First-principles data

rhombohedral YCr(BO$_{3}$)$_{2}$ [R$\bar{3}$]; r2SCAN+U; 298 K rms displacement ⟨u_c²⟩^(1/2) of oxygen atoms: 0.089 Å; r.m.s. amplitude of thermal vibration of O transverse to the c-axis at T = 298 K: 0.072 Å
orthorhombic lanthanum zirconium sulfide (La$_{2}$ZrS$_{5}$) [Pnma]; r²SCAN; RMS atomic displacement (La, a axis, 298 K): 0.091 Å; u$_{rms}$(La) along b at 298 K: 0.074 Å; 298 K rms displacement ⟨u_c²⟩^(1/2) of lanthanum atoms: 0.087 Å; RMS atomic displacement (Zr, a axis, 298 K): 0.079 Å; u$_{rms}$(Zr) along b at 298 K: 0.080 Å; 298 K rms displacement ⟨u_c²⟩^(1/2) of zirconium atoms: 0.075 Å
CuZn2GaTe4 [I-42m]; r2SCAN+rVV10; 298 K rms displacement ⟨u_c²⟩^(1/2) of copper atoms: 0.126 Å; r.m.s. amplitude of thermal vibration of Cu transverse to the c-axis at T = 298 K: 0.125 Å; 298 K rms displacement ⟨u_c²⟩^(1/2) of zinc atoms: 0.119 Å; r.m.s. amplitude of thermal vibration of Zn transverse to the c-axis at T = 298 K: 0.121 Å; 298 K rms displacement ⟨u_c²⟩^(1/2) of gallium atoms: 0.106 Å; r.m.s. amplitude of thermal vibration of Ga transverse to the c-axis at T = 298 K: 0.108 Å
orthorhombic yttrium iron oxide (Y$_{3}$FeO$_{6}$) [Cmc2$_{1}$]; r2SCAN+U; RMS atomic displacement (O, a axis, 298 K): 0.080 Å; u$_{rms}$(O) along b at 298 K: 0.078 Å; 298 K rms displacement ⟨u_c²⟩^(1/2) of oxygen atoms: 0.075 Å
monoclinic calcium manganese sulfide (Ca$_{5}$MnS$_{6}$) [C2/m]; r²SCAN; RMS atomic displacement (S, a axis, 298 K): 0.089 Å; u$_{rms}$(S) along b at 298 K: 0.089 Å; 298 K rms displacement ⟨u_c²⟩^(1/2) of sulfur atoms: 0.089 Å
monoclinic chromium vanadium sulfide (CrVS$_{3}$) [P2$_{1}$/m]; r²SCAN; RMS atomic displacement (Cr, a axis, 298 K): 0.073 Å; u$_{rms}$(Cr) along b at 298 K: 0.068 Å; 298 K rms displacement ⟨u_c²⟩^(1/2) of chromium atoms: 0.077 Å; RMS atomic displacement (V, a axis, 298 K): 0.089 Å; u$_{rms}$(V) along b at 298 K: 0.075 Å; 298 K rms displacement ⟨u_c²⟩^(1/2) of vanadium atoms: 0.080 Å
hexagonal Dy$_{3}$CuSiS$_{7}$ [P6$_{3}$]; r²SCAN; 298 K rms displacement ⟨u_c²⟩^(1/2) of sulfur atoms: 0.088 Å; r.m.s. amplitude of thermal vibration of S transverse to the c-axis at T = 298 K: 0.083 Å
tetragonal KBH$_{4}$ [P4$_{2}$/nmc]; r²SCAN; 298 K rms displacement ⟨u_c²⟩^(1/2) of potassium atoms: 0.153 Å; r.m.s. amplitude of thermal vibration of K transverse to the c-axis at T = 298 K: 0.156 Å; 298 K rms displacement ⟨u_c²⟩^(1/2) of boron atoms: 0.155 Å; r.m.s. amplitude of thermal vibration of B transverse to the c-axis at T = 298 K: 0.151 Å; 298 K rms displacement ⟨u_c²⟩^(1/2) of hydrogen atoms: 0.216 Å; r.m.s. amplitude of thermal vibration of H transverse to the c-axis at T = 298 K: 0.214 Å